First-principles data

[DFT (PBEsol)] tetragonal CrLi₈ (I4/mmm) (remark: another spin order may be lower): net magnetic moment = 4.88 μB/formula unit
[PBE0] orthorhombic BaPbBr₃Cl (Pmc2₁): net magnetic moment = 0.00 μB/formula unit
[PBEsol+SOC] ZrFe2Pd9 (P4/mmm) (remark: another spin order may be lower): net magnetic moment = 8.55 μB/formula unit
[r2SCAN meta-GGA] orthorhombic Li₇Mn₅As₆ (C222): net magnetic moment = 14.00 μB/formula unit